Simulation summary

| formula | symmetry | case | functional | remark | result |
|---|---|---|---|---|---|
| Ca3 O6 S1 | R$\bar{3}$ | - | DFT-LDA | - | V/N 11 Å³/atom |
| Ca5Bi3H | P63/mcm | - | HSE06 hybrid DFT | - | computed E$_g$ 0.3 eV |
| Hg3 S1 Te2 | Cmc2$_1$ | - | r2SCAN+rVV10 | - | N(E$_F$) with SOC 0.00 per eV per atom |
| YBi2PuO8 | C2/m | - | HSE06 hybrid DFT | - | computed direct gap E$_g$^dir 2.11 eV |
| Ge1 O8 S2 | R3 | - | r2SCAN meta-GGA | - | electron Fröhlich parameter α$_e$ 2.66; e⁻ polaron binding energy 191 meV; polaron effective mass m*$_p$ (electron) 1.1 mₑ; Fröhlich electron-phonon coupling parameter for holes 11.2; average LO phonon energy 69 meV |
| R-Nb$_2$O$_5$ | - | uniaxial [010] strain of +2%, laterally clamped | r2SCAN meta-GGA | - | nearest-neighbor distance averaged over all atoms 1.865 angstrom; shortest Nb–X distance (X in the first shell) 1.775 angstrom; longest Nb bond length in the first coordination shell 2.206 angstrom |
| Al4 Au3 Sr1 | P4/mmm | - | r2SCAN meta-GGA | - | ε″ (interband, 0.5 eV) 45; ε″ (interband, 0.75 eV) 49; ε″ (interband, 1 eV) 27; ε″ (interband, 1.25 eV) 20; ε″ (interband, 1.5 eV) 18; ε″ (interband, 2 eV) 8.5 |
| Mo1 O2 Zn1 | R$\bar{3}$m | - | RPA@r2SCAN | - | heat of formation -1.3 eV/atom |
| double perovskite Sr$_2$NdTaO$_6$ | - | evaluated at temperature T = 300 K | r2SCAN meta-GGA | - | phonon thermal conductivity (κ$_{ph}$) 2.3 W/mK; isotopically pure κ$_{ph}$ 2.3 W/mK; κ$_L$ at 100 nm grain size 1.9 W/mK; phononic thermal diffusivity 0.99 mm²/s; isochoric volumetric heat capacity 2.32 MJ/(m³ K); mode-heat-capacity-weighted average anharmonic linewidth as a percentage of frequency 4.0 |
| GaS/SnSe van der Waals heterostructure | - | - | r2SCAN+rVV10 | - | binding energy per unit area 16.62 meV/Å²; vdW gap width 3.372 angstrom; interfacial dipole shift -0.049 eV |
| Cl6 Mn1 Sr1 Tl2 | R$\bar{3}$ | - | r2SCAN+U+rVV10 | - | electric field gradient V$_{zz}$ at Mn 0.30 ×10²¹ V/m²; Mn quadrupolar asymmetry parameter η$_Q$ 0.00; abs(C$_Q$) for Mn 2.38 MHz; Mn NQR frequency ν$_{NQR}$ (highest line) 0.714 MHz; electric field gradient V$_{zz}$ at Cl 4.82 ×10²¹ V/m²; Cl quadrupolar asymmetry parameter η$_Q$ 0.09 |
| Br48 In1 Sb15(130) | Cm | - | r2SCAN+rVV10 | perhaps lowered by a distortion | γ$_{surf}$ 0.2 J m-2 |
| As3 C1 V5 | P6$_3$/mcm | - | r2SCAN meta-GGA | - | magnetization M 0.0 Bohr magnetons per atom |
| B4 Mn2 Mo1 | Immm | - | r2SCAN meta-GGA | - | log-log slope of magnetic moment versus volume 1.83; bulk modulus 259 GPa |
| CaPd2Sn | R-3m | - | r2SCAN meta-GGA | - | V/N 21 Å³/atom |
| Nb12 Sn3 Ta1 | Pmmm | - | r2SCAN meta-GGA | - | N(E$_F$) with SOC 1.02 per eV per atom |
| Rh3Tl2S2 | R-3m | - | r2SCAN meta-GGA | - | computed E$_g$ 0.0 eV |
| As2 P6 Sr5 | C2/m | - | r2SCAN meta-GGA | - | bandgap (r2SCAN, SOC not included) 1.31 eV |
| Al4 Ir1 Ni2 Ru1(11$\bar{2}$0) | R$\bar{3}$m | 10.4 Å slab | HISS | doubtful | mean density of states in a window of roughly ±0.2 eV centred on E$_F$ 0.333 states/eV per atom |
| MgZr(SO4)3 | R3c | electrons | HSE06 + SOC | - | S (300 K, doping 1e+18 cm⁻³) -716 uV/K; S (300 K, doping 1e+19 cm⁻³) -518 uV/K; S (300 K, doping 1e+20 cm⁻³) -319 uV/K; S (300 K, doping 1e+21 cm⁻³) -115 uV/K |
| Br4 Cs2 Zn1(100) | Pnma | terminated by Br over Cs, from the bulk band edges | r2SCAN+rVV10 | - | surface ionization potential 6.1 eV |
| P2 Se1 | P2$_1$/m | - | rVV10 | - | V/N 22 Å³/atom |
| 3C-SiC | F$\bar{4}$3m | - | r2SCAN meta-GGA | signs depend on the cell's orientation | linear EO (Pockels) coefficient r$_{41}$ -0.48 pm/V |
| B2 Cl8 K1 Tl1 | R$\bar{3}$ | - | r2SCAN+rVV10 | - | occupation n_3p per K atom 6.0; normalized first moment of the occupied K 3p projected density of states about the VBM -11.49 eV; occupation n_6s per Tl atom 2.0; normalized first moment of the occupied Tl 6s projected density of states about the VBM -2.17 eV; occupation n_6p per Tl atom 0.7; occupation n_2p per B atom 2.1 |